Simulation summary

MgMn2Te3 in Cmc21; r²SCAN+rVV10; unit cell volume 763.7 Å³; number of formula units Z 4
PaLiCsCl6 in P-31c; r²SCAN+rVV10; unit cell volume (Z = 2) 609.8 Å³; volume per atom 33.88 Å³
MnLu2S4 in Fd-3m; r2SCAN; unit cell volume (56 atoms) 1301 Å³
CrSi3 in P-1; r2SCAN; unit cell volume 1110 Å³; number of atoms in the cell 80